With r2SCAN+U, we obtain for tetragonal MoRb₂F₆ (No. 87) a conventional cell volume (18 atoms) of 337.1 Å³.
With GGA-PBE, we obtain for hexagonal Al₂Zr (No. 191) a conventional cell volume of 54.40 Å³, a number of atoms in the cell of 3 and a volume per atom of 18.13 Å³.
With PET-OMat-S (machine-learned potential), we obtain for orthorhombic GaIn₂P₂Sb (No. 44) a conventional cell volume of 328.8 Å³ and a number of formula units Z of 2.
With GGA-PBE, we obtain for calcite-type FeBO3 (R-3c) a conventional cell volume (hexagonal axes, Z = 6) of 275.1 Å³ and a volume per atom of 9.170 Å³.
Calculations on tetragonal AgNaS (No. 129) with GGA-PBEsol yield a conventional cell volume (Z = 2) of 114.8 Å³.
Calculations on rhombohedral Rb₃CO₃F (No. 167) with r2SCAN+rVV10 yield a conventional cell volume (hexagonal axes, 48 atoms) of 872.2 Å³ and a volume per atom of 18.17 Å³.
With r²SCAN, we obtain for rhombohedral Zn₇Pd₂Mg₃ (No. 166) a conventional cell volume (hexagonal axes) of 577.1 Å³, a number of atoms in the cell of 36 and a volume per atom of 16.03 Å³.
Calculations on tetragonal Pd₄W₃V₅ (No. 107) with r²SCAN yield a conventional cell volume (Z = 2) of 348.0 Å³.
Calculations on triclinic ReTe₂ (No. 2) with vdW-DF-cx yield a conventional cell volume (Z = 4) of 302.9 Å³.
With r2SCAN+rVV10, we obtain for monoclinic BiO₂ (No. 15) a conventional cell volume of 335.8 Å³, a number of atoms in the cell of 24 and a volume per atom of 13.99 Å³.
Calculations on MgHgS2 (Cm) with HSE yield a conventional cell volume of 387.5 Å³ and a number of formula units Z of 4.
Calculations on hexagonal InB₂ (No. 191) with r²SCAN yield a conventional cell volume of 35.22 Å³ and a number of formula units Z of 1.
Calculations on hexagonal WN (No. 186) with r²SCAN yield a conventional cell volume of 46.72 Å³, a number of atoms in the cell of 4 and a volume per atom of 11.68 Å³.
With HSE, we obtain for monoclinic Ag₈TaZr (No. 12) a conventional cell volume (Z = 2) of 357.9 Å³ and a volume per atom of 17.90 Å³.
With r²SCAN, we obtain for orthorhombic HfCs₂O₃ (No. 63) a conventional cell volume of 516.7 Å³ and a number of atoms in the cell of 24.
Calculations on trigonal Cd₂Br₃ (No. 164) with r2SCAN+rVV10 yield a conventional cell volume of 294.7 Å³, a number of atoms in the cell of 10 and a volume per atom of 29.47 Å³.
Calculations on baddeleyite-type TiO₂ (No. 14) with MACE-MPA-0+D3(BJ) (machine-learned potential) yield a conventional cell volume of 116.1 Å³, a number of atoms in the cell of 12 and a volume per atom of 9.677 Å³.
Calculations on orthorhombic Fe₂NdBaO₅ (No. 51) with r2SCAN+U yield a conventional cell volume (Z = 2) of 244.3 Å³.
With MACE-MPA-0 (machine-learned potential), we obtain for orthorhombic CSi₅ (No. 21) a conventional cell volume of 391.5 Å³, a number of formula units Z of 4 and a volume per atom of 16.31 Å³.
Calculations on rhombohedral Ga₂TeSe (No. 160) with r2SCAN+D3(BJ) yield a conventional cell volume (hexagonal axes, 12 atoms) of 328.4 Å³.
With r²SCAN, we obtain for tetragonal FeMn₂Se₃ (No. 129) a conventional cell volume of 242.8 Å³ and a number of formula units Z of 2.
With SevenNet-0 (machine-learned potential), we obtain for tetragonal Sn₂AsP (No. 123) a conventional cell volume of 92.44 Å³ and a number of formula units Z of 1.
With PBEsol+D3(BJ), we obtain for CaIrO3-type Ga₂O₃ a conventional cell volume (Z = 4) of 183.9 Å³ and a volume per atom of 9.196 Å³.
Calculations on tetragonal Li₉SbAs₂ (No. 139) with HSE yield a conventional cell volume of 364.1 Å³, a number of formula units Z of 2 and a volume per atom of 15.17 Å³.
Calculations on monoclinic ZnPb₃SeTe₃ (No. 6) with MACE-MPA-0 (machine-learned potential) yield a conventional cell volume (Z = 1) of 289.0 Å³ and a volume per atom of 36.13 Å³.
With DFT-LDA, we obtain for tetragonal Al₃As₂Sb (No. 119) a conventional cell volume (Z = 2) of 290.9 Å³.
With GGA-PBEsol, we obtain for tetragonal TiZrSn₂O₆ (No. 99) a conventional cell volume of 134.8 Å³ and a number of formula units Z of 1.
With r2SCAN+rVV10, we obtain for rhombohedral BiIrLiAsO₆ (No. 146) a conventional cell volume (hexagonal axes) of 360.6 Å³ and a number of formula units Z of 3.
Calculations on monoclinic Cu₅Pd₇ (No. 12) with MEAM (force field) yield a conventional cell volume of 312.6 Å³, a number of atoms in the cell of 24 and a volume per atom of 13.03 Å³.
With GGA-PBEsol, we obtain for monoclinic InSc₄N₅ (No. 12) a conventional cell volume of 228.6 Å³ and a number of atoms in the cell of 20.
Calculations on MnPtSb (F-43m) with GGA-PBEsol yield a conventional cell volume of 231.5 Å³, a number of atoms in the cell of 12 and a volume per atom of 19.30 Å³.
Calculations on orthorhombic Bi₃Ru₅CoMn₃ (No. 44) with GGA-PBEsol yield a conventional cell volume (Z = 2) of 366.6 Å³.